Computed values

Compound; Symmetry; Functional; Result
K2S; Fm-3m; DFT (PBE); unit cell volume (Z = 4) 415.5 Å³
Ge₂Te₃; R-3m; optB86b-vdW; "unit-cell volume (hexagonal axes) 406.8 Å³; number of atoms in the cell 15"
ZrIrCuAl; F-43m; r2SCAN meta-GGA; cell volume (Z = 4) 248.6 Å³
LiNbO3-type ZnSnO₃; R3c; HSE06 hybrid DFT; "unit cell volume (hexagonal axes, 30 atoms) 336.6 Å³; volume per atom 11.22 Å³"
Li₃Zr₃N₅; R3m; r2SCAN meta-GGA; "unit cell volume (hexagonal axes) 376.9 Å³; number of formula units Z 3"
half-Heusler MgPdSb; -; r2SCAN-L; "volume of the conventional unit cell (12 atoms) 251.5 Å³; volume per atom 20.95 Å³"
RbPSSe₂; Immm; r2SCAN+SOC; unit cell volume (20 atoms) 619.1 Å³
ZrNb2Mo2; Cmcm; DFT (PBEsol); "unit cell volume (20 atoms) 344.4 Å³; volume per atom 17.22 Å³"